* Be2SeS (space group P-4m2): DFT-LDA (remark: doubtful: it includes the strain energy of another functional's geometry) alloy formation enthalpy from the F-43m parent compounds BeSe and BeS 11.81 meV per atom